Simulation summary

Task: estimate the r²SCAN result for FeZn₃ in Pm-3m.
Answer: states at the Fermi level per eV per atom of its element (Fe 3d) 0.86 and states at the Fermi level per eV per atom of its element (Zn 3d) 0.009

Task: estimate the r²SCAN result for Sr₂Ag₁₂Ga₅ in R-3m.
Answer: states at the Fermi level per eV per atom of its element (Sr 4d) 0.48, states at the Fermi level per eV per atom of its element (Ag 4d) 0.041, states at the Fermi level per eV per atom of its element (Ga 4s) 0.069 and states at the Fermi level per eV per atom of its element (Ga 4p) 0.29

Q: What does r²SCAN give for Sr₂Rh₃Sb₄ in Fmmm?
A: The states at the Fermi level per eV per atom of its element (Sr 4d) is 0.18, the states at the Fermi level per eV per atom of its element (Rh 4d) is 0.60, the states at the Fermi level per eV per atom of its element (Sb 5s) is 0.019 and the states at the Fermi level per eV per atom of its element (Sb 5p) is 0.34.

Task: estimate the r2SCAN+rVV10 result for CaAs in P6₃/mmc.
Answer: states at the Fermi level per eV per atom of its element (Ca 3d) 0.096, states at the Fermi level per eV per atom of its element (As 4s) 0.018 and states at the Fermi level per eV per atom of its element (As 4p) 0.34

Task: estimate the r2SCAN+rVV10 result for Ba₆AgSe₂I₃ in C2/m.
Answer: states at the Fermi level per eV per atom of its element (Ag 4d) 0.038, states at the Fermi level per eV per atom of its element (Ba 5d) 0.51, states at the Fermi level per eV per atom of its element (Se 4p) 0.031 and states at the Fermi level per eV per atom of its element (I 5p) 0.018

Task: estimate the r²SCAN result for CaAg₆O₈ in Fm-3m.
Answer: states at the Fermi level per eV per atom of its element (Ag 4d) 0.49, states at the Fermi level per eV per atom of its element (Ca 3d) 0.073 and states at the Fermi level per eV per atom of its element (O 2p) 0.48

Q: What does r²SCAN give for CaMg₃Ge₂ in C2/m?
A: The states at the Fermi level per eV per atom of its element (Ca 3d) is 0.22, the states at the Fermi level per eV per atom of its element (Ge 4s) is 0.030 and the states at the Fermi level per eV per atom of its element (Ge 4p) is 0.23.

Q: What does r²SCAN give for hexagonal MnPtGa?
A: The states at the Fermi level per eV per atom of its element (Mn 3d) is 0.24, the states at the Fermi level per eV per atom of its element (Pt 5d) is 0.19, the states at the Fermi level per eV per atom of its element (Ga 4s) is 0.046 and the states at the Fermi level per eV per atom of its element (Ga 4p) is 0.29.